Simulation summary

Crystal; Symmetry; Method; Result
WIr2Ag; P4/mmm; r2SCAN; "unit-cell volume 61.56 Å³; number of formula units Z 1"
RbZnAuTe₂; Cmme; PBEsol; "unit-cell volume 643.3 Å³; number of formula units Z 4"
Sc₄In₃AlN₈; Cm; PET-MAD-S 1.6+D3(BJ) (machine-learned potential); "unit-cell volume 360.0 Å³; number of formula units Z 2"
SiSnO₄; Cmmm; SevenNet-0 (machine-learned potential); "unit-cell volume 122.8 Å³; number of atoms in the cell 12; volume per atom 10.24 Å³"
paramontroseite vanadium(IV) oxide; -; r2SCAN; unit-cell volume (12 atoms) 126.6 Å³
K₂Ag₂SrCl₆; C2/m; r2SCAN+rVV10; unit-cell volume (Z = 2) 643.1 Å³
La3SnC; Pm-3m; r2SCAN+rVV10; "unit-cell volume 140.7 Å³; number of atoms in the cell 5"
YBiAl2O6; R3; r2SCAN; "unit-cell volume (hexagonal axes) 316.2 Å³; number of atoms in the cell 30"
Ga₂GeO₅; Pnnm; r2SCAN+U; "unit-cell volume 393.0 Å³; number of formula units Z 4"
Mn₆CN₂; I4₁/amd; r2SCAN+rVV10; "unit-cell volume 391.3 Å³; number of atoms in the cell 36"
Na₂Gd₂Ti₃O₁₀; I4/mmm; r2SCAN; "unit-cell volume (Z = 2) 408.7 Å³; volume per atom 12.02 Å³"
MgZnSn; P6₃/mmc; HSEsol; unit-cell volume (6 atoms) 121.4 Å³
IrPSe; P2₁3; HSE06+D3; "unit-cell volume 188.8 Å³; number of formula units Z 4"
Co3Ni; P63/mmc; PBE; "unit-cell volume (8 atoms) 87.04 Å³; volume per atom 10.88 Å³"
ZnSiN2; R3m; LDA; "unit-cell volume (hexagonal axes) 122.8 Å³; number of atoms in the cell 12"
Y₂FeCo₃; P6₃/mmc; SevenNet-l3i5 (machine-learned potential); "unit-cell volume (12 atoms) 189.7 Å³; volume per atom 15.81 Å³"
MnVO3; Pna21; r2SCAN+U; "unit-cell volume 200.0 Å³; number of formula units Z 4; volume per atom 10.00 Å³"
Ta₂WV₂C₅; P3m1; r2SCAN; unit-cell volume (10 atoms) 104.1 Å³
Li₃In; Fm3̄m; r2SCAN; unit-cell volume (Z = 4) 295.3 Å³
In3Al3P4As2; Cm; PBEsol; "unit-cell volume 566.5 Å³; number of formula units Z 2; volume per atom 23.60 Å³"
CaSnSe₂; P4/mmm; r2SCAN; "unit-cell volume 107.3 Å³; number of atoms in the cell 4"
Nd₂Os₃Co₂C₄; Pbam; PBE; unit-cell volume (Z = 2) 332.9 Å³
TaNb3Sn8; P422; r2SCAN; "unit-cell volume 269.1 Å³; number of formula units Z 1; volume per atom 22.42 Å³"
AlZrF₇; Cmme; r2SCAN; unit-cell volume (36 atoms) 410.0 Å³
TaAg₅Zn₄; P4/mmm; LDA; "unit-cell volume 149.0 Å³; number of atoms in the cell 10"
MgH₂MoO₅; P1̄; PBE; "unit-cell volume 220.2 Å³; number of atoms in the cell 18; volume per atom 12.23 Å³"
Hf₂RhGa₃; Cm; r2SCAN; "unit-cell volume (12 atoms) 202.3 Å³; volume per atom 16.86 Å³"
PbAl2HfO6; P4/mmm; PBEsol; "unit-cell volume 101.1 Å³; number of formula units Z 1; volume per atom 10.11 Å³"
Cu₃Ag₃Sn₂Sb₂; Pm; PET-OMat-S (machine-learned potential); "unit-cell volume 200.1 Å³; number of formula units Z 1; volume per atom 20.01 Å³"
Lu₂Fe₂O₅; Pbam; PBE+U; "unit-cell volume 212.9 Å³; number of formula units Z 2; volume per atom 11.83 Å³"
alpha-tellurium(IV) oxide; P4₁2₁2; r2SCAN; unit-cell volume (Z = 4) 180.8 Å³
Ga₃AlNAs₃; Pmm2; PBEsol; "unit-cell volume (Z = 1) 152.3 Å³; volume per atom 19.04 Å³"